First-principles data

Q: What does DFT (r2SCAN) give for cubic Sc4Ir7Ga6 (space group Im-3m)?
A: The imaginary part of the interband dielectric function at 0.5 eV is 99, the imaginary part of the interband dielectric function at 0.75 eV is 66, the imaginary part of the interband dielectric function at 1 eV is 32, the imaginary part of the interband dielectric function at 1.25 eV is 20, the imaginary part of the interband dielectric function at 1.5 eV is 14 and the imaginary part of the interband dielectric function at 2 eV is 12.

Task: estimate the DFT (r2SCAN) result for Y2ScGa2 (space group P4/mbm).
Answer: imaginary part of the interband dielectric function at 0.5 eV 45, imaginary part of the interband dielectric function at 0.75 eV 36, imaginary part of the interband dielectric function at 1 eV 46, imaginary part of the interband dielectric function at 1.25 eV 38, imaginary part of the interband dielectric function at 1.5 eV 25 and imaginary part of the interband dielectric function at 2 eV 10

Q: What does DFT (r2SCAN) give for orthorhombic zirconium disilicide (space group Cmcm)?
A: The imaginary part of the interband dielectric function at 3 eV is 20 and the imaginary part of the interband dielectric function at 5 eV is 14.

Q: What does DFT (r2SCAN) give for Ti2SiN (space group P63/mmc)?
A: The imaginary part of the interband dielectric function at 0.5 eV is 42, the imaginary part of the interband dielectric function at 0.75 eV is 35, the imaginary part of the interband dielectric function at 1 eV is 31, the imaginary part of the interband dielectric function at 1.25 eV is 38, the imaginary part of the interband dielectric function at 1.5 eV is 20 and the imaginary part of the interband dielectric function at 2 eV is 17.